DFT results

| formula | space group | case | method | remark | result |
|---|---|---|---|---|---|
| In7GeIrO8 | F-43m, cubic | mobile holes (h⁺) | r²SCAN + SOC | The undoped crystal's own electrons and holes change the coefficient by 10 μV/K or more up to 10¹⁸ per cm³ at 600 K and up to 10²⁰ at 900 K, and the second set's often at heavier doping and lower temperature too. Those values, of which some even have their sign reversed, hang on the gap, and on giving electrons and holes the same relaxation time. r2SCAN usually makes a gap too narrow. HSE06 gives these bands a gap of 1.29 eV; The holes are so heavy that they may hop rather than move in bands, which the calculation assumes | absolute Seebeck coefficient S(T = 300 K) at doping level N = 1e+18 cm⁻³ 773 uV/K; absolute Seebeck coefficient S(T = 300 K) at doping level N = 1e+19 cm⁻³ 574 uV/K; absolute Seebeck coefficient S(T = 300 K) at doping level N = 1e+20 cm⁻³ 376 uV/K; absolute Seebeck coefficient S(T = 300 K) at doping level N = 1e+21 cm⁻³ 181 uV/K |
| C6H10N3O6PZn | P-1 | holes | r²SCAN + SOC | The holes are so heavy that they may hop rather than move in bands, which the calculation assumes | absolute Seebeck coefficient S(T = 300 K) at doping level N = 1e+18 cm⁻³ 733 uV/K; absolute Seebeck coefficient S(T = 300 K) at doping level N = 1e+19 cm⁻³ 534 uV/K; absolute Seebeck coefficient S(T = 300 K) at doping level N = 1e+20 cm⁻³ 335 uV/K |
| FeZrTe | F-43m, cubic | mobile holes (h⁺) | HSE06 + SOC | - | absolute Seebeck coefficient S(T = 300 K) at doping level N = 1e+18 cm⁻³ 655 uV/K; absolute Seebeck coefficient S(T = 300 K) at doping level N = 1e+19 cm⁻³ 457 uV/K; absolute Seebeck coefficient S(T = 300 K) at doping level N = 1e+20 cm⁻³ 266 uV/K; absolute Seebeck coefficient S(T = 300 K) at doping level N = 1e+21 cm⁻³ 102 uV/K |
| Ca3Ga5 | Cmcm, orthorhombic | CB electrons | r²SCAN + SOC | The undoped crystal's own electrons and holes change the coefficient by 10 μV/K or more up to 10²¹ per cm³ at 300 K, up to 10²¹ at 600 K and up to 10²¹ at 900 K, and the second set's often at heavier doping and lower temperature too. Those values, of which some even have their sign reversed, hang on the overlap, and on giving electrons and holes the same relaxation time. r2SCAN can close a real gap. HSE06 gives these bands no gap | absolute Seebeck coefficient S(T = 300 K) at doping level N = 1e+18 cm⁻³ 5 uV/K; absolute Seebeck coefficient S(T = 300 K) at doping level N = 1e+19 cm⁻³ 5 uV/K |
| SrZnOSe | P6_3mc, hexagonal | CB electrons | HSE06 + SOC | - | absolute Seebeck coefficient S(T = 300 K) at doping level N = 1e+18 cm⁻³ -304 uV/K; absolute Seebeck coefficient S(T = 300 K) at doping level N = 1e+19 cm⁻³ -129 uV/K; absolute Seebeck coefficient S(T = 300 K) at doping level N = 1e+20 cm⁻³ -35 uV/K |
| Sr2GaSbO6 | Fm-3m, cubic | CB electrons | r²SCAN + SOC | - | absolute Seebeck coefficient S(T = 300 K) at doping level N = 1e+18 cm⁻³ -306 uV/K; absolute Seebeck coefficient S(T = 300 K) at doping level N = 1e+19 cm⁻³ -130 uV/K; absolute Seebeck coefficient S(T = 300 K) at doping level N = 1e+20 cm⁻³ -34 uV/K |
| BaYCuSe3 | Cmcm | holes | HSE06 + SOC | - | absolute Seebeck coefficient S(T = 300 K) at doping level N = 1e+18 cm⁻³ 426 uV/K; absolute Seebeck coefficient S(T = 300 K) at doping level N = 1e+19 cm⁻³ 240 uV/K; absolute Seebeck coefficient S(T = 300 K) at doping level N = 1e+20 cm⁻³ 115 uV/K; absolute Seebeck coefficient S(T = 300 K) at doping level N = 1e+21 cm⁻³ 32 uV/K |
| Mg14CdZnO16 | Pmmm, orthorhombic | mobile holes (h⁺) | HSE06 + SOC | - | absolute Seebeck coefficient S(T = 300 K) at doping level N = 1e+18 cm⁻³ 525 uV/K; absolute Seebeck coefficient S(T = 300 K) at doping level N = 1e+19 cm⁻³ 327 uV/K; absolute Seebeck coefficient S(T = 300 K) at doping level N = 1e+20 cm⁻³ 132 uV/K; absolute Seebeck coefficient S(T = 300 K) at doping level N = 1e+21 cm⁻³ 15 uV/K |